First-principles data

TiMoS3 (P21/m) | r2SCAN meta-GGA | volume-normalised absorption cross-section of a small spherical particle in water over 400–700 nm: 12 μm²/μm³ | volume-normalised absorption cross-section of a small spherical particle in water over 700–1350 nm: 8.8 μm²/μm³